First-principles data

At the r2SCAN + SOC level, orthorhombic Ca5Si2Te2 [No. 64] shows a spin-orbit-induced spin splitting in the valence band of 0.00 meV, a k-linear spin-splitting coefficient of the valence band of 0.00 eV Å, a SOC-induced conduction-band spin splitting of 0.00 meV and a conduction-band spin-splitting constant α of 0.00 eV Å.

At the DFT (r2SCAN) level, monoclinic La3Si2O [No. 15] shows a La 5d orbital occupancy per atom of 1.9, a band center ε_5d − E_F of occupied La states of -2.66 eV, a La 4f orbital occupancy per atom of 0.2, a band center ε_4f − E_F of occupied La states of -2.60 eV, a Si 3p orbital occupancy per atom of 2.9 and a band center ε_3p − E_F of occupied Si states of -2.15 eV.

At the r2SCAN+U level, tetragonal WPbLiF8 [No. 82] shows a site-averaged W spin moment (incl. induced contributions) of 1 μ_B.

At the r2SCAN+rVV10 level, monoclinic TaAg3Br2Cl6 [No. 12] shows an E(VB) − E(VB−1) of 0.03 eV.

According to DFT (r2SCAN), hexagonal CoLa3 [No. 193] has a zz component of the La electric-field-gradient tensor in its principal axis system of 3.90 ×10²¹ V/m², a La quadrupolar asymmetry parameter η_Q of 0.42, an absolute value of eQV_zz/h at the lanthanum nucleus of 19.4 MHz, a maximum lanthanum nuclear quadrupole resonance (NQR) frequency of 4.09 MHz, a zz component of the Co electric-field-gradient tensor in its principal axis system of -0.43 ×10²¹ V/m² and a Co quadrupolar asymmetry parameter η_Q of 0.48.

At the hybrid DFT (HSE06) level, rhombohedral strontium tellurate (SrTeO4) [No. 166] shows a calculated lowest direct band-gap energy E_dir of 2.605 eV.

According to r2SCAN + SOC, holes in Ag2InAlO4 [P-3m1] (remark: The undoped crystal's own electrons and holes change the coefficient by 10 μV/K or more up to 10¹⁸ per cm³ at 900 K, and the second set's often at heavier doping and lower temperature too. Those values hang on the gap, and on giving electrons and holes the same relaxation time. r2SCAN usually makes a gap too narrow. HSE06 gives these bands a gap of 2.03 eV) has a peak thermoelectric power factor per relaxation time at room temperature of 48 ×10¹⁰ W/(m K² s), a peak thermoelectric power factor per relaxation time at 600 K of 76 ×10¹⁰ W/(m K² s) and a peak thermoelectric power factor per relaxation time at 900 K of 96 ×10¹⁰ W/(m K² s).

At the hybrid DFT (HSE06) level, trigonal OsLaNaO6 [No. 149] shows a calculated energy gap of 2.18 eV.

According to DFT (r2SCAN), tetragonal PtTa [No. 123] has a mean Bader charge on tantalum atoms of 1.17 e and a mean Bader charge on platinum atoms of -1.17 e.

At the DFT (r2SCAN) level, tetragonal Rh2NiMgB [No. 123] shows an ε″ (interband, 0.5 eV) of 23, an ε″ (interband, 0.75 eV) of 24, an ε″ (interband, 1 eV) of 32, an ε″ (interband, 1.25 eV) of 36, an ε″ (interband, 1.5 eV) of 35 and an ε″ (interband, 2 eV) of 25.

According to DFT (r2SCAN), rhombohedral Rh3Fe2Si [No. 166] has a bulk modulus K of 212 GPa.

At the r2SCAN shifted to the HSE06 gap level, orthorhombic Ag2TbGdSe4 [No. 35] shows an a-axis refractive index at 589 nm of 3.11, a real part of the refractive index for E ∥ b at 589 nm of 3.10 and a refractive index for 589 nm light polarised parallel to the c-axis of 3.06.

At the r2SCAN+U level, CuNiO2 [C2/m] (at 300 K) shows a lattice thermal conductivity (k_L) of 29 W m⁻¹ K⁻¹, a κ_L (isotopically pure) of 29 W m⁻¹ K⁻¹, a lattice thermal conductivity at a crystallite size of 100 nm of 15 W m⁻¹ K⁻¹, a lattice heat diffusivity of 8.2 mm²/s, an isochoric heat capacity per unit volume of 3.47 MJ/(m³ K) and an anharmonic linewidth/frequency (heat-capacity-weighted, %) of 1.4.

According to r2SCAN+rVV10, monoclinic BeRbCsI4 [No. 11] has a mean Bader atomic volume of cesium of 41.3 Å3, a mean Bader atomic volume of rubidium of 29.2 Å3, a mean Bader atomic volume of beryllium of 2.7 Å3 and a mean Bader atomic volume of iodine of 53.7 Å3.

According to DFT (r2SCAN), hexagonal Al3CoNb3Ge2 [No. 189] has a density of 6.872 g/cc, an average nearest-neighbor distance ⟨d_NN⟩ of 2.519 Å, an a of 6.631 Å, a cell length c of 3.578 Å and an average nearest-neighbor distance at the 9-coordinate Ge site of 2.661 Å.

According to DFT (r2SCAN), trigonal HfYN2F [No. 164] has an average volume per atom of 12.9 Å³/atom.